Y₃IrNi₂Al₃ in P6̄2m, #189 by PET-OMat-S (machine-learned potential) → K_0 95 GPa
Ba₂H₂O₂BrCl in P3m1, #156, superlattice period 1 + 1 by r²SCAN+D3(BJ) → m_e* 0.41 m0
NiInF₆ in P1̄, #2 by r²SCAN+U → heat capacity per unit mass at constant volume and 298 K 0.573 J g⁻¹ K⁻¹
CsAg₂I₂Br in P2₁/m, #11 by r²SCAN+rVV10 → cell volume per atom 35 Å³/atom
Nb₂FeSi₃ in P6₃/mmc, #194 by DFT-r2SCAN → optical dielectric constant (real part, 633 nm) 12, absorptive part ε_2 of the complex permittivity for 633 nm light 29
VCrIrPt in Pmmm, #47 by DFT-r2SCAN → Im ε_inter at ħω = 0.5 eV 35, Im ε_inter at ħω = 0.75 eV 31, Im ε_inter at ħω = 1 eV 28, Im ε_inter at ħω = 1.25 eV 29, Im ε_inter at ħω = 1.5 eV 29, Im ε_inter at ħω = 2 eV 35
Mg₁₄ZnCrO₁₆ in Pmmm, #47 by r²SCAN+U → effective DOS N_v (T = 300 K) 2.8e+20 per cm³, energy offset ΔE to the next same-spin valence band 1.42 eV
V₄S₃O₃ in C2, #5 by DFT-r2SCAN → frequency of the lowest Γ-point optical mode (negative values denote imaginary frequencies) -110.7 cm^-1
(112̄0)-oriented Ca₂SnTe₃ surface in P3̄m1, #164, 11.1 Å slab by DFT-HSE06 → theoretical band gap E_g 1.3 eV
β-BiB3O6 in P21/c, electrons by r²SCAN+SOC (remark: The electrons are so heavy that they may hop rather than move in bands, which the calculation assumes) → thermopower at 600 K for a doping level of 1e+18 cm⁻³ -781 μV/K, thermopower at 600 K for a doping level of 1e+19 cm⁻³ -582 μV/K, thermopower at 600 K for a doping level of 1e+20 cm⁻³ -384 μV/K, thermopower at 600 K for a doping level of 1e+21 cm⁻³ -179 μV/K
VFeCoZn in F-43m by DFT-r2SCAN → Fermi-level density of states 0.40 per eV per atom
NdCuS₂ in P2₁/c, #14, V_S center, 4e site (0.41, 0.12, 0.72) by r²SCAN with HSE06 band edges → FWHM at 300 K of the luminescence from hole capture by a centre of charge +1 0.38 eV
CuPdO₂ in P4₂/mmc, #131 by DFT-r2SCAN → ρ 7.22 g/cc, decomposition energy ΔE_d (compound minus competing phases) 24 meV/atom, cohesive energy E_c 4.11 eV atom⁻¹
Na₂In₂Te₃Se in C2, #5 by r²SCAN+rVV10 shifted to the HSE06 gap → theoretical energy difference ΔE (absorption onset minus band gap) 0.13 eV, threshold energy for direct absorption of 10 per micrometer 2.95 eV, linear absorption coefficient (direct transitions, 589 nm) 0.00 per μm, ideal PCE at 0.5 μm absorber thickness (direct transitions only) 16.1 %
Mn₀.₀₆₂In₀.₉₃₈N in P6₃mc, #186, substitutionally disordered alloy by DFT-r2SCAN → formation energy -0.1 eV atom⁻¹
Cu₂InBS₄ in I4̄, #82, at 300 kelvin by DFT-r2SCAN → frequency at 50% cumulative lattice thermal conductivity for 100 nm grains 54 cm^-1, frequency at 90% cumulative lattice thermal conductivity for 100 nm grains 79 cm^-1